First-principles data

Formula; Space group; Functional; Remark; Result; observed
a-Sn21Zn11.4In5.7O61.9; -; r2SCAN+rVV10; a learned potential made the glass; "density 6.405 g/cm³; Young's modulus 110.502 GPa; mean coordination of the cations 5.362; mean bond length 2.064 Å; formation energy -1.712 eV/atom"; -
ZnAl3O5; P21/m, monoclinic; r2SCAN meta-GGA; -; "density 3.82 g/cm³; energy above competing phases 77 meV/atom; cohesive energy 5.83 eV/atom; states at Fermi level 0.02 per eV per atom"; -
Ta4Nb4Mo; I4/mmm, tetragonal; r2SCAN meta-GGA; -; "density 12.43 g/cm³; energy above competing phases 6 meV/atom; cohesive energy 7.03 eV/atom; states at Fermi level 1.13 per eV per atom"; -
AgScS2; R-3m, rhombohedral; r2SCAN meta-GGA; -; density 3.92 g/cm³; -
a-Zr24.9Hf4.8Al2.4Ba2.4O65.5; -; r2SCAN+rVV10; a learned potential made the glass; "density 5.856 g/cm³; Young's modulus 128.271 GPa; mean coordination of the cations 6.442; mean bond length 2.182 Å; formation energy -3.634 eV/atom"; -
hafnium titanate; P21212, orthorhombic; r2SCAN meta-GGA; -; "density 7.15 g/cm³; energy above competing phases 44 meV/atom; cohesive energy 7.25 eV/atom"; HfTiO4 (Pbcn): density 7.21 g/cm³
Sr8HfZr7O24; P-1, triclinic; r2SCAN0; -; "density 5.78 g/cm³; energy above competing phases 0 meV/atom"; -
Pt2Se3S; C2/m, monoclinic; rev-vdW-DF2; -; "density 9.121 g/cm³; mean distance to the nearest neighbour 2.478 Å; lattice constant a 11.86 Å; lattice constant b 3.734 Å; lattice constant c 11.86 Å; β of the conventional cell 114.0 °"; -